Calculated properties

With r2SCAN meta-GGA, we obtain for MoO5Si [Cc, #9] a crystallographic density Dx of 3.78 g/cm³, a ΔE vs. competing phases of 65 meV/atom and an E_coh of 5.91 eV per atom.

Calculations on AlF3 [P42/mnm] with r2SCAN meta-GGA yield a crystallographic density Dx of 3.38 g/cm³, a ΔE vs. competing phases of 54 meV/atom and an E_coh of 5.37 eV per atom. In experiments on AlF3 (R-3c), the density is 3.197 g/cm³ (293 K) and the cohesive energy is 2067.5 kJ/mol (298.15 K, enthalpy of atomisation at 298 K).

Calculations on Sr2RhSbO6 [P21/c] with r2SCAN+rVV10 yield a crystallographic density Dx of 6.60 g/cm³, a ΔE vs. competing phases of 13 meV/atom and an E_coh of 5.17 eV per atom.

Calculations on Li10Be2O7 [P-1] with DFT (PBE) yield a crystallographic density Dx of 2.09 g/cm³, a ΔE vs. competing phases of 34 meV/atom and an E_coh of 4.38 eV per atom.

Calculations on epsilon-bismuth trioxide [Pccn, #56] with r2SCAN+D4 yield a crystallographic density Dx of 8.80 g/cm³ and a ΔE vs. competing phases of 12 meV/atom. Experimentally, Bi2O3 (α, P21/c) has a density of 9.4 g/cm³ (X-ray density).

With DFT (PBEsol), we obtain for CaSe [P63/mmc] a crystallographic density Dx of 3.181 g/cm³, a mean distance to the closest neighbouring atom of 2.868 angstrom, a cell parameter a of 4.968 angstrom, a cell length c of 5.815 angstrom and an average Ca-site bond length (4 nearest neighbors) of 2.878 angstrom. Measurements on CaSe (Fm-3m) find a density of 3.82 g/cm³.

With r2SCAN+U, we obtain for Cl5MnRb2 [Cmc21, #36] a crystallographic density Dx of 2.67 g/cm³ and a ΔE vs. competing phases of 8 meV/atom.

Calculations on lithium magnesium germanate [P4122, #91] with r2SCAN meta-GGA yield a crystallographic density Dx of 4.16 g/cm³, a ΔE vs. competing phases of 30 meV/atom and an E_coh of 4.84 eV per atom.

With r2SCAN meta-GGA, we obtain for CsIO4 [P4/nbm] a crystallographic density Dx of 3.99 g/cm³, a ΔE vs. competing phases of 130 meV/atom and an E_coh of 2.94 eV per atom. In experiments on CsIO4 (phase not stated), the density is 4.25 g/cm³ (probably form II).

With r2SCAN meta-GGA, we obtain for Pd3Th [I4/mmm, #139] a crystallographic density Dx of 12.27 g/cm³, an E_coh of 5.44 eV per atom and a DOS at the Fermi level of 0.274 per eV per atom.

With DFT (PBEsol), we obtain for ZrVB2 [P4/mmm] a crystallographic density Dx of 5.700 g/cm³, a mean distance to the closest neighbouring atom of 2.275 angstrom, a cell parameter a of 3.238 angstrom, a cell length c of 4.551 angstrom and an average B-site bond length (6 nearest neighbors) of 2.285 angstrom.

With r2SCAN meta-GGA, we obtain for CrF6Mo [P21/c, #14] a crystallographic density Dx of 4.26 g/cm³, a ΔE vs. competing phases of 14 meV/atom and an E_coh of 4.64 eV per atom.

Calculations on Ti2MoAl [P4/mmm] with DFT (PBE) yield a crystallographic density Dx of 5.61 g/cm³, an E_coh of 5.41 eV per atom and a DOS at the Fermi level of 0.64 per eV per atom.

Calculations on Ti9N [P-31m] with r2SCAN meta-GGA yield a crystallographic density Dx of 4.64 g/cm³, an E_coh of 5.10 eV per atom and a DOS at the Fermi level of 0.81 per eV per atom.

With r2SCAN meta-GGA, we obtain for caesium hexafluoroantimonate [Fm-3m, #225] a crystallographic density Dx of 2.61 g/cm³, a ΔE vs. competing phases of 37 meV/atom and an E_coh of 3.83 eV per atom.

Calculations on CaSbSr [I4/mmm, #139] with r2SCAN+rVV10 yield a crystallographic density Dx of 4.05 g/cm³, a ΔE vs. competing phases of -45 meV/atom and an E_coh of 3.44 eV per atom.